r²SCAN predicts that Li2GeTeO6 (R3) has a conventional cell volume (hexagonal axes, Z = 3) of 311.4 Å³.
GGA-PBE gives SrGe2 (P6/mmm) a unit cell volume (Z = 1) of 79.02 Å³.
r²SCAN gives InMoTi2 (Fm-3m) a cell volume of 273.8 Å³ and a number of atoms in the cell of 16.
LDA gives Sn2Ge5Si (C2) a volume of the unit cell of 395.9 Å³ and a number of atoms in the cell of 16.
PBE+D3(BJ) gives Pt4S3Se3Te2 (Pm) a unit cell volume of 242.2 Å³ and a number of formula units Z of 1.
r²SCAN predicts that PbTaNbV2O11 (R3m) has a unit cell volume (hexagonal axes) of 731.0 Å³ and a number of formula units Z of 3.
PET-OMat-S (machine-learned potential) gives Cd3Se2Te (P3m1) a cell volume V of 191.9 Å³ and a number of formula units Z of 1.
LDA gives ZnTe (Cmcm) a unit cell volume of 180.3 Å³, a number of atoms in the cell of 8 and a volume per atom of 22.54 Å³.
SG4 predicts that GaIn3As3Sb (R3m) has a unit cell volume (hexagonal axes) of 677.0 Å³, a number of atoms in the cell of 24 and a volume per atom of 28.21 Å³.
GGA-PBE predicts that AlCu2Ni (F-43m) has a cell volume of 193.4 Å³ and a number of formula units Z of 4.
r²SCAN predicts that VSc3C4 (Immm) has a unit-cell volume of 186.6 Å³ and a number of atoms in the cell of 16.
GGA-PBE predicts that V2B3 (Cmcm) has a unit cell volume of 166.7 Å³ and a number of formula units Z of 4.
r²SCAN predicts that Ru3Co2Rh3 (Pmm2) has a unit-cell volume of 104.8 Å³ and a number of atoms in the cell of 8.
r²SCAN predicts that TiNbO7P (P1) has a unit cell volume of 114.7 Å³ and a number of atoms in the cell of 10.
GGA-PBE gives SnFeCa (Imm2) a unit-cell volume (Z = 12) of 816.1 Å³ and a volume per atom of 22.67 Å³.
PET-OMAD-S (machine-learned potential) gives Al2NAs (P-4m2) a unit-cell volume (4 atoms) of 62.75 Å³.